{"formula": "Pr3Os", "sg": "Pnma", "case": "189Os Mössbauer spectrum", "xc": "r²SCAN", "Os isomer shift relative to a ¹⁸⁹Ir source [mm/s]": -2.15}
{"formula": "LuO6OsSr2", "sg": "P21/c, no. 14", "case": "189Os Mössbauer spectroscopy", "xc": "r²SCAN", "Os isomer shift relative to a ¹⁸⁹Ir source [mm/s]": -0.11}
{"formula": "CsO6OsPa", "sg": "Imma, no. 74", "case": "189Os Mössbauer spectroscopy", "xc": "r²SCAN", "Os isomer shift relative to a ¹⁸⁹Ir source [mm/s]": -0.95}
{"formula": "Na3Ni2O6Os", "sg": "C2/m, no. 12", "case": "189Os Mössbauer spectroscopy", "xc": "r²SCAN", "Os isomer shift relative to a ¹⁸⁹Ir source [mm/s]": -0.17}
{"formula": "Cd2K3O6Os", "sg": "C2/m, no. 12", "case": "189Os Mössbauer spectroscopy", "xc": "r²SCAN", "Os isomer shift relative to a ¹⁸⁹Ir source [mm/s]": -0.12}
{"formula": "F6FrOs", "sg": "R-3m, no. 166", "case": "189Os Mössbauer spectroscopy", "xc": "r²SCAN", "Os isomer shift relative to a ¹⁸⁹Ir source [mm/s]": 0.20}
{"formula": "Sc8OsAg2", "sg": "C2/m", "case": "189Os Mössbauer spectrum", "xc": "r²SCAN", "Os isomer shift relative to a ¹⁸⁹Ir source [mm/s]": -1.93}
{"formula": "Y6OsBr10", "sg": "P-1", "case": "189Os Mössbauer spectrum", "xc": "r2SCAN+rVV10", "Os isomer shift relative to a ¹⁸⁹Ir source [mm/s]": -3.00}